First-principles data

tetragonal Cu1 In1 S4 Ti1 (space group No. 91) by r2SCAN+rVV10 => volume of the unit cell (Z = 4) 536.8 Å³, volume per atom 19.17 Å³
orthorhombic In1 O7 Ta1 Y2 (space group No. 40) by DFT (PBEsol) => volume of the unit cell 562.3 Å³, number of formula units Z 4
Si6C5Sn (space group P3m1) by r2SCAN+rVV10 => volume of the unit cell 152.3 Å³, number of atoms in the cell 12
Y3ScRu8 (space group R3m) by r2SCAN meta-GGA => volume of the unit cell (hexagonal axes, Z = 3) 622.8 Å³
orthorhombic Cs1 Ge1 Se4 Sm1 (space group No. 19) by r2SCAN+rVV10 => volume of the unit cell (Z = 4) 867.2 Å³
delta-TiN by DFT (PBEsol) => volume of the unit cell (8 atoms) 74.42 Å³
IrPtNi2Al4 (space group R-3m) by r2SCAN meta-GGA => volume of the unit cell (hexagonal axes, Z = 3) 311.6 Å³
cubic Li7 Na1 Se4 (space group No. 215) by DFT-LDA => volume of the unit cell 213.4 Å³, number of formula units Z 1
monoclinic Al3 Be2 Ga1 O8 (space group No. 6) by MACE-MPA-0 (machine-learned potential) => volume of the unit cell 152.4 Å³, number of formula units Z 1, volume per atom 10.88 Å³
monoclinic Ag4 Au4 Cu2 Mn1 (space group No. 8) by DFT (PBEsol) => volume of the unit cell (Z = 2) 344.3 Å³
monoclinic ordered AgGa0.5Al0.5S2 (space group No. 5) by DFT (PBE) => volume of the unit cell 352.1 Å³, number of atoms in the cell 16
triclinic P2 Ta1 (space group No. 2) by r2SCAN meta-GGA => volume of the unit cell (Z = 2) 95.64 Å³